triclinic NbVS$_{6}$ (P$\bar{1}$) by r²SCAN+rVV10, averaged at 300 K -> average hole effective mass 2.54 m₀
cubic ScAg$_{2}$Al (Fm$\bar{3}$m) by DFT (PBEsol) -> elastic tensor component C$_{44}$ 59.51 GPa, polycrystalline Poisson's ratio ν (Hill average) 0.363
cubic SrNiO$_{2}$ (Fd$\bar{3}$m) by r²SCAN+U -> effective mass of electrons 0.56 m₀
B2 LuAu (Pm-3m), +3% biaxial strain in the (001) plane by DFT (PBEsol) -> basal-plane resistivity scaling figure of merit (ρ$_{0λ}$) 11.13 10⁻¹⁶ Ω m², (ρλ)_c 13.08 10⁻¹⁶ Ω m², average of the two in-plane principal stresses (tension taken as positive) 3.938 GPa
hexagonal TaMnSi (P$\bar{6}$2m), double counting: fixed, kelvin: 600 by PBEsol+DMFT at 600 K with a fixed double counting -> magnetic-ion contribution to the states at the poorer edge of the DMFT gap (0 if there is no gap or a wide band sets it) 0.0 %
rhombohedral Th$_{2}$NbVN$_{6}$ (R3) by r2SCAN meta-GGA -> calculated minimum direct band gap 1.68 eV
hexagonal nickel carbide (P6$_{3}$22) by DFT (PBEsol) -> formation energy 0.0 eV/atom; vs lab value: Ni3C (R-3c): formation enthalpy = 9.2 kcal/mol (298 K)
SnGeSiO6 (P2) by r2SCAN meta-GGA -> formation energy -2.0 eV/atom